Calculated properties

Calculations on MgCePN in No. 166 with r2SCAN + spin-orbit coupling yield a valence spin splitting of 0.00 meV, a valence spin splitting coefficient α of 0.00 eV Å, a conduction spin splitting of 0.00 meV and a conduction spin splitting coefficient α of 0.00 eV Å.

Calculations on Ag4SeS in No. 109 with r2SCAN + spin-orbit coupling yield a valence spin splitting of 0.00 meV and a conduction spin splitting of 0.00 meV.

Calculations on UPdBa2S6 in No. 12 with r2SCAN + spin-orbit coupling yield a valence spin splitting of 0.00 meV, a valence spin splitting coefficient α of 0.00 eV Å, a conduction spin splitting of 0.00 meV and a conduction spin splitting coefficient α of 0.00 eV Å.

Calculations on ZrK2TeS2 in No. 63 with r2SCAN + spin-orbit coupling yield a valence spin splitting of 0.00 meV, a valence spin splitting coefficient α of 0.00 eV Å, a conduction spin splitting of 0.00 meV and a conduction spin splitting coefficient α of 0.00 eV Å.

With r2SCAN + spin-orbit coupling, we obtain for C12H16Cl2N2O in No. 2 a valence spin splitting of 0.00 meV, a valence spin splitting coefficient α of 0.00 eV Å, a conduction spin splitting of 0.00 meV and a conduction spin splitting coefficient α of 0.00 eV Å.

Calculations on C6H4BrClO in P21/c with r2SCAN + spin-orbit coupling yield a valence spin splitting of 0.00 meV, a valence spin splitting coefficient α of 0.00 eV Å, a conduction spin splitting of 0.00 meV and a conduction spin splitting coefficient α of 0.00 eV Å.

With r2SCAN + spin-orbit coupling, we obtain for LaSrON in No. 160 a valence spin splitting of 24 meV, a valence spin splitting coefficient α of 0.20 eV Å and a conduction spin splitting of 0.00 meV.

With r2SCAN + spin-orbit coupling, we obtain for AlCaLiF6 in No. 163 a valence spin splitting of 0.00 meV, a valence spin splitting coefficient α of 0.00 eV Å, a conduction spin splitting of 0.00 meV and a conduction spin splitting coefficient α of 0.00 eV Å.

Calculations on NaK3Te2O8 in No. 164 with r2SCAN + spin-orbit coupling yield a valence spin splitting of 0.00 meV, a valence spin splitting coefficient α of 0.00 eV Å, a conduction spin splitting of 0.00 meV and a conduction spin splitting coefficient α of 0.00 eV Å.

With r2SCAN + spin-orbit coupling, we obtain for YBi2NpO8 in Cmmm a valence spin splitting of 0.00 meV, a valence spin splitting coefficient α of 0.00 eV Å, a conduction spin splitting of 0.00 meV and a conduction spin splitting coefficient α of 0.00 eV Å.

Calculations on IrTlBr6 in No. 12 with r2SCAN + spin-orbit coupling yield a valence spin splitting of 0.00 meV, a valence spin splitting coefficient α of 0.00 eV Å, a conduction spin splitting of 0.00 meV and a conduction spin splitting coefficient α of 0.00 eV Å.

With r2SCAN + spin-orbit coupling, we obtain for BiTl2KBr6 in No. 146 a valence spin splitting of 10 meV, a valence spin splitting coefficient α of 0.12 eV Å, a conduction spin splitting of 100 meV and a conduction spin splitting coefficient α of 0.37 eV Å.

Calculations on LiScGeS3 in P21/m with r2SCAN + spin-orbit coupling yield a valence spin splitting of 0.00 meV, a valence spin splitting coefficient α of 0.00 eV Å, a conduction spin splitting of 0.00 meV and a conduction spin splitting coefficient α of 0.00 eV Å.

With r2SCAN + spin-orbit coupling, we obtain for V2O5 in No. 12 a valence spin splitting of 0.00 meV, a valence spin splitting coefficient α of 0.00 eV Å, a conduction spin splitting of 0.00 meV and a conduction spin splitting coefficient α of 0.00 eV Å.

With r2SCAN + spin-orbit coupling, we obtain for K2Be(SO4)2·2H2O in P21/c a valence spin splitting of 0.00 meV, a valence spin splitting coefficient α of 0.00 eV Å, a conduction spin splitting of 0.00 meV and a conduction spin splitting coefficient α of 0.00 eV Å.

With r2SCAN + spin-orbit coupling, we obtain for Bi4Mg2Sr3Li2 in No. 164 a valence spin splitting of 0.00 meV, a valence spin splitting coefficient α of 0.00 eV Å, a conduction spin splitting of 0.00 meV and a conduction spin splitting coefficient α of 0.00 eV Å.